Calculated properties

Sc3Pt2Zn3 (P-62m) by r²SCAN => unit cell volume (8 atoms) 145.0 Å³, volume per atom 18.12 Å³
Rh (R-3m) by r²SCAN => unit cell volume (hexagonal axes) 123.8 Å³, number of atoms in the cell 9
Ga4Al2PSb5 (P3m1) by HSE06 => unit cell volume (12 atoms) 331.3 Å³, volume per atom 27.61 Å³
YNi3Si2 (P6/mmm) by r²SCAN => unit cell volume (6 atoms) 82.44 Å³, volume per atom 13.74 Å³